r2SCAN run on Be₈Mg₇MoP₃₂Si₁₆ [I4̄] finished: cell volume V = 2392 Å³, number of atoms in the cell = 128
r2SCAN run on AgCaSe₂ [P1] finished: cell volume V = 1958 Å³, number of formula units Z = 20, volume per atom = 24.48 Å³
r2SCAN run on Nd₂O₁₁Ti₄ [C2/c] finished: cell volume V (68 atoms) = 835.0 Å³
MACE-MPA-0 (machine-learned potential) run on Ca₄Cs₂KRbSb₄ [I4mm] finished: cell volume V = 985.6 Å³, number of formula units Z = 2
r2SCAN run on GeIr [P2₁3] finished: cell volume V (8 atoms) = 116.4 Å³
r2SCAN run on Al₂CuTi [P4/mmm] finished: cell volume V (Z = 1) = 57.80 Å³
r2SCAN run on Ba₂NbO₆Rh [P6₃/mmc] finished: cell volume V (Z = 4) = 549.6 Å³
PBEsol run on In2Al5As5Sb2 [R3m] finished: cell volume V (hexagonal axes) = 1093 Å³, number of formula units Z = 3
PET-OMAD-S (machine-learned potential) run on Bi2ScAlO6 [R3] finished: cell volume V (hexagonal axes) = 367.1 Å³, number of atoms in the cell = 30
HISS run on Ag₂KSbSe₄ [I4̄2m] finished: cell volume V = 469.6 Å³, number of formula units Z = 2
PBEsol run on In3BN2As2 [Pmm2] finished: cell volume V = 140.5 Å³, number of formula units Z = 1
LDA run on perovskite CdCsF₃ finished: cell volume V = 84.80 Å³, number of atoms in the cell = 5
PET-OMat-S (machine-learned potential) run on Co₆NbSi₄ [P6̄m2] finished: cell volume V (Z = 1) = 128.9 Å³, volume per atom = 11.71 Å³
r2SCAN+SOC run on Li₄S₆SiSn [Cm] finished: cell volume V (24 atoms) = 503.1 Å³
r2SCAN+D3(BJ) run on Cu3Al2GaSe6 [C2] finished: cell volume V = 507.1 Å³, number of formula units Z = 2, volume per atom = 21.13 Å³
Stillinger-Weber (force field) run on Cd₂Hg₃S₃Te₃Zn [Cm] finished: cell volume V (24 atoms) = 679.0 Å³